| formula | symmetry | functional | result |
|---|---|---|---|
| BrClSr | No. 216 | LDA | cell volume 343.8 Å³; number of formula units Z 4 |
| Hf2SnS5Te | P1 | LDA | cell volume V (Z = 1) 207.5 Å³ |
| FeI5Tl3 | No. 11 | r2SCAN+U+rVV10 | volume of the unit cell (Z = 6) 1996 Å³ |
| Ta3CuZn2 | P4/mmm | r2SCAN+rVV10 | volume of the unit cell 91.50 Å³; number of atoms in the cell 6 |
| CsCl-type TlBr | Pm-3m | CHGNet 0.3.0 (machine-learned potential) | unit cell volume 66.14 Å³; number of atoms in the cell 2 |
| Cu6GeZn2 | No. 2 | PBEsol | cell volume 109.5 Å³; number of formula units Z 1 |
| O3W | No. 204 | PBE | unit cell volume 451.0 Å³; number of formula units Z 8; volume per atom 14.09 Å³ |
| CCdTi3 | No. 221 | PET-OMAD-S (machine-learned potential) | conventional cell volume (Z = 1) 73.41 Å³; volume per atom 14.68 Å³ |
| AuCuSb | F-43m | PET-OMat-S (machine-learned potential) | unit cell volume 252.7 Å³; number of atoms in the cell 12 |
| PbLa2SnO6 | R3 | LDA | cell volume V (hexagonal axes, 30 atoms) 464.0 Å³; volume per atom 15.47 Å³ |
| Al2In4Sr3 | No. 8 | r2SCAN | cell volume (Z = 4) 1016 Å³ |
| GeSi4 | R-3m | AM05 | volume of the unit cell (hexagonal axes) 619.1 Å³; number of formula units Z 6 |
| Al2N4SnZn | No. 6 | MACE-MPA-0+D3(BJ) (machine-learned potential) | volume of the unit cell (Z = 1) 96.83 Å³ |
| ScAuZn | P63/mmc | PET-MAD-S 1.6 (machine-learned potential) | unit cell volume (Z = 2) 106.8 Å³; volume per atom 17.81 Å³ |
| FeNi2Pd | No. 25 | PET-OMat-S (machine-learned potential) | unit cell volume 98.10 Å³; number of atoms in the cell 8; volume per atom 12.26 Å³ |
| Al2Cu2O3S | No. 6 | PBEsol | cell volume V (8 atoms) 88.94 Å³; volume per atom 11.12 Å³ |